r2SCAN meta-GGA predicts that Nb₂V₄W₃ (space group #164) has a ħω_p (intraband, unscreened) of 6.37 eV, a lowest of the three principal unscreened plasma energies of 6.13 eV, a lowest plasmon energy of 11.08 eV, a −ε′/ε″ (633 nm) of 0.05, a solar-weighted absorptance of an optically thick sample of 35 % and a visible light transmittance of a 10 nm film of 18 %.
r2SCAN meta-GGA gives CaAlSn (space group Pnma) a ħω_p (intraband, unscreened) of 3.92 eV, a lowest of the three principal unscreened plasma energies of 3.09 eV, a lowest plasmon energy of 13.03 eV, a −ε′/ε″ (633 nm) of 0.14, a solar-weighted absorptance of an optically thick sample of 43 % and a visible light transmittance of a 10 nm film of 24 %.
r2SCAN meta-GGA predicts that HfNiIr₂ (space group #123) has a ħω_p (intraband, unscreened) of 5.24 eV, a lowest of the three principal unscreened plasma energies of 4.48 eV, a lowest plasmon energy of 14.84 eV, a solar-weighted absorptance of an optically thick sample of 41 %, a visible light transmittance of a 10 nm film of 20 % and a width of the energy range where the principal components of Re ε differ in sign of 0.00 eV.
r2SCAN meta-GGA gives Nb₂ZnIn (space group #123) a ħω_p (intraband, unscreened) of 5.18 eV, a lowest of the three principal unscreened plasma energies of 3.85 eV, a lowest plasmon energy of 15.92 eV, a solar-weighted absorptance of an optically thick sample of 42 %, a visible light transmittance of a 10 nm film of 25 % and a width of the energy range where the principal components of Re ε differ in sign of 0.00 eV.